Formula; Symmetry; Case; measured; Theory; Result
Ba4CuZn2Si20 (barium copper zinc silicide); Ama2; -; -; DFT (r2SCAN); "energy above hull 0.0 meV/atom; cohesive energy 4.28 eV/atom; states at Fermi level 0.18 per eV per atom; unenhanced Sommerfeld coefficient 11.6 mJ/(mol K²); density 3.86 g/cm³"
In1 O6 Te1 Y1; P-31c; -; -; DFT (r2SCAN); "vibrational entropy (50 K) 10.8 J/(mol K); vibrational entropy (100 K) 41.4 J/(mol K); vibrational entropy (200 K) 108.9 J/(mol K); vibrational entropy (298 K) 169.2 J/(mol K); vibrational entropy (600 K) 302.4 J/(mol K); vibrational entropy (1000 K) 411.3 J/(mol K)"
As1 La1 Ru2 Si1; I4mm; -; -; PBEsol+DMFT; electronic heat capacity coefficient γ 4.980 mJ/(mol K²)
BaMg2Sb2; P-3m1; -; -; r²SCAN+rVV10; "vibrational entropy (50 K) 27.0 J/(mol K); vibrational entropy (100 K) 75.0 J/(mol K); vibrational entropy (200 K) 145.5 J/(mol K); vibrational entropy (298 K) 192.0 J/(mol K); vibrational entropy (600 K) 277.0 J/(mol K); vibrational entropy (1000 K) 340.0 J/(mol K)"
Ta2VB2 (tantalum vanadium boride); P4/mbm; -; -; DFT (r2SCAN); "energy above hull 0.0 meV/atom; cohesive energy 7.41 eV/atom; states at Fermi level 0.29 per eV per atom; unenhanced Sommerfeld coefficient 3.40 mJ/(mol K²); density 12.41 g/cm³; formation energy with spin-orbit coupling -0.821 eV/atom"
RuCoSi (ruthenium cobalt silicide); P4/nmm; +3% biaxial strain in the (001) plane, other dimensions held; -; PBEsol+DMFT; electronic heat capacity coefficient γ 15.717 mJ/(mol K²)
rock-salt CeN; -; -; heat capacity = 46.4 J/(mol K) (298 K); DFT (r2SCAN); "isochoric heat capacity (50 K) 9.4 J/(mol K); isochoric heat capacity (100 K) 25.4 J/(mol K); isochoric heat capacity (200 K) 40.6 J/(mol K); isochoric heat capacity (298 K) 45.2 J/(mol K); isochoric heat capacity (600 K) 48.6 J/(mol K); isochoric heat capacity (1000 K) 49.4 J/(mol K)"
IrRhCdGa; F-43m; -; -; PBEsol+DMFT; electronic heat capacity coefficient γ 3.044 mJ/(mol K²)
intermetallic Hf2FeCu; Fm-3m; -; -; DFT (r2SCAN); "energy above hull 80 meV/atom; cohesive energy 5.44 eV/atom; states at Fermi level 0.66 per eV per atom; unenhanced Sommerfeld coefficient 6.24 mJ/(mol K²); density 12.17 g/cm³; formation energy with spin-orbit coupling -0.128 eV/atom"
BaAl2Se4 (barium aluminum selenide); Cccm; -; -; r²SCAN+rVV10; "isochoric heat capacity (50 K) 62.3 J/(mol K); isochoric heat capacity (100 K) 107.8 J/(mol K); isochoric heat capacity (200 K) 147.0 J/(mol K); isochoric heat capacity (298 K) 160.3 J/(mol K); isochoric heat capacity (600 K) 170.8 J/(mol K); isochoric heat capacity (1000 K) 172.9 J/(mol K)"
NaTiS2 (sodium titanium sulfide); P-3m1; -; -; PBEsol+DMFT; electronic heat capacity coefficient γ 9.008 mJ/(mol K²)
intermetallic Ba2Pd4ZnGa3; P-4m2; -; -; DFT (r2SCAN); "energy above hull 29 meV/atom; cohesive energy 3.72 eV/atom; states at Fermi level 0.50 per eV per atom; unenhanced Sommerfeld coefficient 11.9 mJ/(mol K²); density 7.64 g/cm³"
La2Pt4GeSi3; P-4m2; -; -; DFT (r2SCAN); "energy above hull 7 meV/atom; cohesive energy 5.99 eV/atom; states at Fermi level 0.48 per eV per atom; unenhanced Sommerfeld coefficient 11.2 mJ/(mol K²); density 10.87 g/cm³; formation energy with spin-orbit coupling -1.133 eV/atom"
intermetallic VZn2; Cmcm; -; -; DFT (r2SCAN); "energy above hull 43 meV/atom; cohesive energy 2.61 eV/atom; states at Fermi level 0.36 per eV per atom; unenhanced Sommerfeld coefficient 2.52 mJ/(mol K²); density 7.22 g/cm³"
BaSrPdSi3 (barium strontium palladium silicide); Fmmm; -; -; DFT (r2SCAN); "energy above hull 6 meV/atom; cohesive energy 4.32 eV/atom; states at Fermi level 0.42 per eV per atom; unenhanced Sommerfeld coefficient 5.88 mJ/(mol K²); density 4.68 g/cm³"
MnNbTe5 (manganese niobium telluride); Cmcm; -; -; r²SCAN+rVV10; "energy above hull 30 meV/atom; cohesive energy 3.66 eV/atom; states at Fermi level 0.22 per eV per atom; unenhanced Sommerfeld coefficient 3.64 mJ/(mol K²); density 6.68 g/cm³; formation energy with spin-orbit coupling -0.405 eV/atom"
intermetallic Ag3Au4Ga; I4/mmm; -; -; DFT (r2SCAN); "energy above hull 39 meV/atom; cohesive energy 3.22 eV/atom; states at Fermi level 0.25 per eV per atom; unenhanced Sommerfeld coefficient 4.64 mJ/(mol K²); density 14.24 g/cm³; formation energy with spin-orbit coupling -0.074 eV/atom"
Ca3SbCl3; Pm-3m; -; -; r²SCAN, harmonic, at constant volume; harmonic heat capacity at 298 K by r2SCAN 168.0 J/(mol K)
Ag3PdSc3O8 (silver palladium scandium oxide); C2/m; -; -; DFT (r2SCAN); "isochoric heat capacity (50 K) 64 J/(mol K); isochoric heat capacity (100 K) 128 J/(mol K); isochoric heat capacity (200 K) 236 J/(mol K); isochoric heat capacity (298 K) 296 J/(mol K); isochoric heat capacity (600 K) 351 J/(mol K); isochoric heat capacity (1000 K) 366 J/(mol K)"
ScMnGe (scandium manganese germanide); P-62m; -; -; DFT (r2SCAN); "vibrational entropy (50 K) 5.7 J/(mol K); vibrational entropy (100 K) 25.8 J/(mol K); vibrational entropy (200 K) 64.2 J/(mol K); vibrational entropy (298 K) 91.2 J/(mol K); vibrational entropy (600 K) 141.6 J/(mol K); vibrational entropy (1000 K) 179.4 J/(mol K)"
Ca2SnMoO6 (calcium tin molybdenum oxide); P2_1/c; -; -; DFT (r2SCAN); "isochoric heat capacity (50 K) 23 J/(mol K); isochoric heat capacity (100 K) 79 J/(mol K); isochoric heat capacity (200 K) 159 J/(mol K); isochoric heat capacity (298 K) 197 J/(mol K); isochoric heat capacity (600 K) 234 J/(mol K); isochoric heat capacity (1000 K) 244 J/(mol K)"
VNi9Ga2; P4/mmm; -; -; DFT (r2SCAN); "energy above hull 0.0 meV/atom; cohesive energy 4.63 eV/atom; states at Fermi level 0.53 per eV per atom; unenhanced Sommerfeld coefficient 15.1 mJ/(mol K²); density 9.07 g/cm³"
Pd2HfSb; P63/mmc; -; -; DFT (r2SCAN); "energy above hull 131 meV/atom; cohesive energy 4.92 eV/atom; states at Fermi level 0.55 per eV per atom; unenhanced Sommerfeld coefficient 5.16 mJ/(mol K²); density 11.53 g/cm³; formation energy with spin-orbit coupling -0.640 eV/atom"
intermetallic AlCoNiAg; Pmmm; -; -; PBEsol+DMFT; electronic heat capacity coefficient γ 28.920 mJ/(mol K²)